Calculated properties

o-Zr3N4(100) covered by cubic Sc3InN(111) / r²SCAN+rVV10 with HSE06 band edges (remark: this method failed a lab check: a barrier's change between two metals on one substrate) / Schottky barrier height for electrons: 0.229 eV / Schottky barrier height for holes: 1.73 eV
yttrium gallium garnet (Y3Ga5O12) / r²SCAN / mass density: 5.79 g/cc / formation energy with respect to competing phases: -49 meV per atom / E_coh per atom: 5.85 eV per atom [experimental value: density = 5.79 g/cm³ (single crystal)]
W8Mo2Fe [C2/m] / r²SCAN / Fermi-level DOS including spin-orbit effects: 0.39 per eV per atom
MgZn2S3 (magnesium zinc sulfide) [Cmc2_1, no. 36] / HSE06+D3 / net magnetic moment μ: 0.00 Bohr magnetons per atom